BaZnBiAs (space group I4/mmm) | r2SCAN+rVV10 | g(EF): 0.12 per eV per atom
La2 Ni4 Pd1 Si3 (space group P4̄m2) | DFT-r2SCAN | g(EF): 0.71 per eV per atom
Be1 K2 Se4 V1 (space group Fddd) | r2SCAN+rVV10 | g(EF): 0.31 per eV per atom
Cu1 Pd2 Sn1 (space group Pmmn) | DFT-r2SCAN | g(EF): 0.39 per eV per atom
Ge1 Sb1 Ti1 (space group P4/nmm) | DFT-r2SCAN | g(EF): 0.41 per eV per atom
As1 Cu3 Se4 (space group P4̄3m) | DFT-r2SCAN | g(EF): 0.32 per eV per atom
Cu1 Ni1 Y1 (space group P6̄m2) | DFT-r2SCAN | g(EF): 0.71 per eV per atom
Cr1 Ni1 Pd2 (space group P4/mmm) | DFT-r2SCAN | g(EF): 0.99 per eV per atom
Sc4RuCu2Al (space group R-3m) | DFT-r2SCAN | g(EF): 0.56 per eV per atom
MgCu2Zn10 (space group Fmmm) | DFT-r2SCAN | g(EF): 0.30 per eV per atom
Ag5 Ga2 Sn1 (space group Immm) | DFT-r2SCAN | g(EF): 0.31 per eV per atom
Au2 Cu3 Zn4 (space group C2/m) | DFT-r2SCAN | g(EF): 0.27 per eV per atom
Y5ScRu6 (space group Immm) | DFT-r2SCAN | g(EF): 0.64 per eV per atom
Sr5Pd2 (space group C2/c) | DFT-r2SCAN | g(EF): 0.55 per eV per atom
Co2 Hf3 In3 (space group P6̄2m) | DFT-r2SCAN | g(EF): 0.47 per eV per atom
La4Sb2N (space group I4/mmm) | r2SCAN+rVV10 | g(EF): 0.61 per eV per atom
CuGaAl2 (space group Cmcm) | DFT-r2SCAN | g(EF): 0.34 per eV per atom
HfCu4Ag (space group F-43m) | DFT-r2SCAN | g(EF): 0.58 per eV per atom
In1 Sn5 Sr2 (space group Immm) | DFT-r2SCAN | g(EF): 0.44 per eV per atom
La2 Zn2 Zr3 (space group R3m) | DFT-r2SCAN | g(EF): 0.64 per eV per atom
SrCaSn2As2 (space group P4mm) | r2SCAN+rVV10 | g(EF): 0.26 per eV per atom
Ge3 La1 Pd1 (space group I4mm) | DFT-r2SCAN | g(EF): 0.23 per eV per atom
Cu2 Pd5 Pt1 (space group Pbam) | DFT-r2SCAN | g(EF): 1.01 per eV per atom
ScSeS (space group P21) | DFT-r2SCAN | g(EF): 0.063 per eV per atom